Calculated properties

Calculations on C5H5Br5 (P21/c) with r2SCAN+rVV10 yield an electron DOS effective mass of 6.7 m0, a conduction band effective density of states N_c at room temperature of 4.3e+20 cm^-3, a ΔE to next CB of 0.00 eV, an effective mass of a hole (m*_h) of 5.5 m0, a hole density-of-states effective mass of 7.0 m0 and a valence-band effective DOS at room temperature of 4.7e+20 cm^-3.

With r²SCAN, we obtain for triclinic PbCu2TeO6 (P1) an electron DOS effective mass of 3.7 m0, a conduction band effective density of states N_c at room temperature of 1.8e+20 cm^-3, a separation between the lowest conduction band and the next one of the same spin of 0.48 eV, an effective mass of a hole (m*_h) of 3.5 m0, a hole density-of-states effective mass of 4.6 m0 and a valence-band effective DOS at room temperature of 2.4e+20 cm^-3.

With r2SCAN+rVV10, we obtain for In2ZrBr2Cl4 (C2/m) an electron DOS effective mass of 3.6 m0, a conduction band effective density of states N_c at room temperature of 1.7e+20 cm^-3, a ΔE to next CB of 0.00 eV, an effective mass of a hole (m*_h) of 0.87 m0, a hole density-of-states effective mass of 1.4 m0 and a valence-band effective DOS at room temperature of 4.2e+19 cm^-3.

With r2SCAN+rVV10, we obtain for NaCl-type NaI an electron DOS effective mass of 0.28 m0, a conduction band effective density of states N_c at room temperature of 3.7e+18 cm^-3, a ΔE to next CB of 3.80 eV, an effective mass of a hole (m*_h) of 1.7 m0, a hole density-of-states effective mass of 4.8 m0 and a valence-band effective DOS at room temperature of 2.6e+20 cm^-3.

With r2SCAN+U, we obtain for MgMnF4 (C2/c) an electron DOS effective mass of 0.56 m0, a conduction band effective density of states N_c at room temperature of 1e+19 cm^-3, a separation between the lowest conduction band and the next one of the same spin of 1.03 eV, an effective mass of a hole (m*_h) of 15 m0, a hole density-of-states effective mass of 15 m0 and a valence-band effective DOS at room temperature of 1.4e+21 cm^-3.

With r²SCAN, we obtain for ZnTcF6 (P-31c) an electron DOS effective mass of 13 m0, a conduction band effective density of states N_c at room temperature of 1.1e+21 cm^-3, a separation between the lowest conduction band and the next one of the same spin of 0.00 eV, an effective mass of a hole (m*_h) of 37 m0, a hole density-of-states effective mass of 30 m0 and a valence-band effective DOS at room temperature of 4.1e+21 cm^-3.

With r2SCAN+rVV10, we obtain for Sr3Tm2UP6 (C2/m) an electron DOS effective mass of 8.5 m0, a conduction band effective density of states N_c at room temperature of 6.2e+20 cm^-3, a ΔE to next CB of 0.15 eV, an effective mass of a hole (m*_h) of 1.4 m0, a hole density-of-states effective mass of 3.5 m0 and a valence-band effective DOS at room temperature of 1.6e+20 cm^-3.

With r2SCAN+rVV10, we obtain for K4AgCl6 (P4/mnc) an electron DOS effective mass of 5.6 m0, a conduction band effective density of states N_c at room temperature of 3.3e+20 cm^-3, a separation between the lowest conduction band and the next one of the same spin of 4.43 eV, an effective mass of a hole (m*_h) of 2.4 m0, a hole density-of-states effective mass of 6.4 m0 and a valence-band effective DOS at room temperature of 4e+20 cm^-3.

With r2SCAN+rVV10, we obtain for BaMg2Se3 (Immm) an electron DOS effective mass of 0.44 m0, a conduction band effective density of states N_c at room temperature of 7.2e+18 cm^-3, a ΔE to next CB of 1.00 eV, an effective mass of a hole (m*_h) of 0.49 m0, a hole density-of-states effective mass of 0.56 m0 and a valence-band effective DOS at room temperature of 1e+19 cm^-3.

With r²SCAN, we obtain for monoclinic Ba2InIrO6 (C2/m) an electron DOS effective mass of 3.3 m0, a conduction band effective density of states N_c at room temperature of 1.5e+20 cm^-3, a separation between the lowest conduction band and the next one of the same spin of 0.03 eV, an energy offset to the CBM of the other spin channel of 1.81 eV, an effective mass of a hole (m*_h) of 4.9 m0 and a hole density-of-states effective mass of 4.0 m0.

With r²SCAN, we obtain for La2ZnS4 (P21/m) an electron DOS effective mass of 0.47 m0, a conduction band effective density of states N_c at room temperature of 8.2e+18 cm^-3, a ΔE to next CB of 1.28 eV, an effective mass of a hole (m*_h) of 0.70 m0, a hole density-of-states effective mass of 1.2 m0 and a valence-band effective DOS at room temperature of 3.5e+19 cm^-3.

With r²SCAN, we obtain for Sn5O2(PO4)2 (P-1) an electron DOS effective mass of 1.5 m0, a conduction band effective density of states N_c at room temperature of 4.6e+19 cm^-3, a ΔE to next CB of 0.41 eV, an effective mass of a hole (m*_h) of 1.8 m0, a hole density-of-states effective mass of 2.3 m0 and a valence-band effective DOS at room temperature of 8.8e+19 cm^-3.

With r²SCAN, we obtain for monoclinic CuInSeS (Cc) an electron DOS effective mass of 0.069 m0, a conduction band effective density of states N_c at room temperature of 4.5e+17 cm^-3, a ΔE to next CB of 1.80 eV, an effective mass of a hole (m*_h) of 0.88 m0, a hole density-of-states effective mass of 1.6 m0 and a valence-band effective DOS at room temperature of 4.9e+19 cm^-3.